Computed values

Within r2SCAN, ScNiAl₂ (space group Cmcm) is found to have a hull distance of 0.0 meV atom⁻¹, an energy of cohesion of 4.65 eV/atom, a DOS at E_F of 0.40 per eV per atom, a band value of the electronic specific heat coefficient of 3.80 mJ/(mol K²) and a density of 4.15 g/cc.
YRh₂Zn (space group Fm3̄m) was studied in r2SCAN, where its hull distance equals 39 meV atom⁻¹, its energy of cohesion equals 4.77 eV/atom, its DOS at E_F equals 0.51 per eV per atom, its band value of the electronic specific heat coefficient equals 4.84 mJ/(mol K²) and its density equals 9.10 g/cc.
Within r2SCAN, Ba10TiRu4O20 (space group Fmm2) is found to have a hull distance of 3 meV atom⁻¹, an energy of cohesion of 5.55 eV/atom, a DOS at E_F of 0.24 per eV per atom, a band value of the electronic specific heat coefficient of 19.9 mJ/(mol K²) and a density of 6.64 g/cc.
Within r2SCAN, Ni₃Pt₄Sb (space group I4/mmm) is found to have a hull distance of 60 meV atom⁻¹, an energy of cohesion of 5.05 eV/atom, a DOS at E_F of 0.90 per eV per atom, a band value of the electronic specific heat coefficient of 16.88 mJ/(mol K²), a density of 15.73 g/cc and a formation energy with SOC of -0.129 eV/atom.
Mn3GeN (space group I4/mcm) was studied in r2SCAN, where its hull distance equals 9 meV atom⁻¹, its energy of cohesion equals 4.06 eV/atom, its DOS at E_F equals 0.39 per eV per atom, its band value of the electronic specific heat coefficient equals 4.60 mJ/(mol K²) and its density equals 6.66 g/cc.
MgAg3Au4 (space group I4/mmm) was studied in r2SCAN, where its hull distance equals 13 meV atom⁻¹, its energy of cohesion equals 3.22 eV/atom, its DOS at E_F equals 0.27 per eV per atom, its band value of the electronic specific heat coefficient equals 5.20 mJ/(mol K²), its density equals 13.63 g/cc and its formation energy with SOC equals -0.222 eV/atom.
Within r2SCAN, Sr₆NiPd (space group P3̄1c) is found to have a hull distance of 47 meV atom⁻¹, an energy of cohesion of 2.59 eV/atom, a DOS at E_F of 0.57 per eV per atom, a band value of the electronic specific heat coefficient of 10.72 mJ/(mol K²) and a density of 3.39 g/cc.
Measurements on Mo2FeB2 (P4/mbm) find a density of 8.441 g/cm³. Within r2SCAN, Mo₂FeB₂ (space group P4/mbm) is found to have a hull distance of 0.0 meV atom⁻¹, an energy of cohesion of 6.11 eV/atom, a DOS at E_F of 0.38 per eV per atom, a band value of the electronic specific heat coefficient of 4.50 mJ/(mol K²) and a density of 8.50 g/cc.
LaCu₂Sn₂ (space group I4/mmm) was studied in r2SCAN, where its hull distance equals 19 meV atom⁻¹, its energy of cohesion equals 4.13 eV/atom, its DOS at E_F equals 0.30 per eV per atom, its band value of the electronic specific heat coefficient equals 3.50 mJ/(mol K²), its density equals 7.69 g/cc and its formation energy with SOC equals -0.483 eV/atom.
Nb₂BAs (space group P6₃/mmc) was studied in r2SCAN, where its hull distance equals 22 meV atom⁻¹, its energy of cohesion equals 6.28 eV/atom, its DOS at E_F equals 0.29 per eV per atom, its band value of the electronic specific heat coefficient equals 2.76 mJ/(mol K²) and its density equals 7.57 g/cc.
LaNiRuB₂ (space group I4̄m2) was studied in r2SCAN, where its hull distance equals 11 meV atom⁻¹, its energy of cohesion equals 5.99 eV/atom, its DOS at E_F equals 0.39 per eV per atom, its band value of the electronic specific heat coefficient equals 4.55 mJ/(mol K²) and its density equals 7.36 g/cc.
Within r2SCAN, TmZn₂ (space group Imma) is found to have a hull distance of 0.0 meV atom⁻¹, a DOS at E_F of 0.46 per eV per atom, a band value of the electronic specific heat coefficient of 3.24 mJ/(mol K²) and a density of 8.81 g/cc.